First-principles data

## GaOF [Pmmn]
r2SCAN+rVV10 results
volume of the unit cell (6 atoms): 63.66 Å³
volume per atom: 10.61 Å³

## tetragonal YPdAl5 [P4/mmm, #123]
vdW-DF3-opt1 results
unit cell volume (7 atoms): 126.6 Å³

## tetragonal Co2ZrSi2 [I4/mmm, #139]
PET-OMAD-S (machine-learned potential) results
unit cell volume (10 atoms): 131.4 Å³

## tetragonal Pr2InSb4 [P-4m2, #115]
r2SCAN+rVV10 results
unit cell volume (7 atoms): 210.6 Å³

## rhombohedral Mn2(CO3)(SeO3) [R3, #146]
r2SCAN+U results
cell volume V (hexagonal axes, Z = 3): 346.2 Å³

## Fe2CrRuO6 [R3]
r2SCAN+U results
volume of the conventional unit cell (hexagonal axes): 306.6 Å³
number of formula units Z: 3

## monoclinic Y3CoFe3O10 [C2/m, #12]
r²SCAN results
conventional cell volume: 843.2 Å³
number of atoms in the cell: 68

## monoclinic ZnAl3O5 [P2_1/m, #11]
r²SCAN results
volume of the unit cell: 196.7 Å³
number of atoms in the cell: 18